Simulation summary

r2SCAN run on Pb₅ZnSeTe₅ in P3m1, trigonal finished: volume of the unit cell (12 atoms) = 395.4 Å³
PBEsol run on Ag₃TeF₈ in C222, orthorhombic finished: volume of the conventional unit cell = 434.1 Å³, number of atoms in the cell = 24
r2SCAN+rVV10 run on BaZr₂SeS₃ in I4/mmm, tetragonal finished: cell volume = 684.0 Å³, number of atoms in the cell = 28
r2SCAN+rVV10 run on Ti₂SiAsTe₂ in P4̄m2, tetragonal finished: volume of the conventional unit cell (Z = 1) = 126.1 Å³
PBEsol run on SrCu in R3̄m, rhombohedral finished: conventional cell volume (hexagonal axes) = 357.8 Å³, number of formula units Z = 6, volume per atom = 29.81 Å³
r2SCAN+rVV10 run on layered hexagonal AlN finished: unit cell volume = 38.72 Å³, number of formula units Z = 2
PBE run on diamond-cubic Ge finished: unit cell volume = 192.0 Å³, number of atoms in the cell = 8
PBE run on BaNi₂Ru₂B₄ in P4̄, tetragonal finished: unit cell volume = 223.7 Å³, number of atoms in the cell = 18